We ran r2SCAN on Co4C in Pm-3m and found that its volume of the unit cell is 51.00 Å³ and its number of formula units Z is 1.
When NiV$_2$Te$_6$ in #12 is calculated with r2SCAN+rVV10, the conventional cell volume is 452.3 Å³ and the number of formula units Z is 2.
When MgLa2GeO6 in R-3 is calculated with r2SCAN+D3(BJ), the unit cell volume (hexagonal axes, 30 atoms) is 348.2 Å³.
When Bi$_4$Cl$_3$F in #8 is calculated with r2SCAN+D4, the cell volume is 492.0 Å³ and the number of atoms in the cell is 16.
We ran r2SCAN+rVV10 on K2Tl2Al3F13 in P21/m and found that its unit cell volume is 582.4 Å³ and its number of formula units Z is 2.
We ran r2SCAN on Ni$_2$N in #136 and found that its conventional cell volume is 57.59 Å³ and its number of atoms in the cell is 6.
When gamma-Ge$_3$N$_4$ is calculated with PBEsol, the cell volume V is 561.1 Å³, the number of atoms in the cell is 56 and the volume per atom is 10.02 Å³.
When HfIrGe in Pnma is calculated with r2SCAN, the unit cell volume is 197.2 Å³ and the number of atoms in the cell is 12.